Calculated properties

formula & symmetry & system & theory & remark & result \\
\hline
Ba4O3 & P-43m & O vacancy & r2SCAN+rVV10 with HSE06 band edges & further charges may be stable & number of unpaired electrons (q = -1) 1 \\
HfO2 & Pca21 & W on Hf's site & r2SCAN with HSE06 band edges & further charges may be stable & number of unpaired electrons (q = +2) 0.00; number of unpaired electrons (q = +1) 1; number of unpaired electrons (q = 0) 2; number of unpaired electrons (q = -1) 3; number of unpaired electrons (q = -3) 1 \\
orthorhombic Mg$_{2}$GaPN$_{4}$ & #31 & C replacing N (CN), site 4b at 0.22 0.81 0.09 & r2SCAN with HSE06 band edges & - & number of unpaired electrons (q = 0) 1; number of unpaired electrons (q = -1) 0.00 \\
hexagonal AgAuIn$_{2}$O$_{4}$ & #187 & Au-site vacancy (VAu) & r2SCAN with HSE06 band edges & - & number of unpaired electrons (q = 0) 1; number of unpaired electrons (q = -1) 0.00 \\